{"compound": "CaMgF4", "space_group": "No. 36", "method": "r2SCAN", "unit-cell volume [Å³]": 295.9, "number of atoms in the cell": 24}
{"compound": "KCu2PS4", "space_group": "No. 154", "method": "HSE06", "unit-cell volume [Å³]": 487.9, "number of atoms in the cell": 24}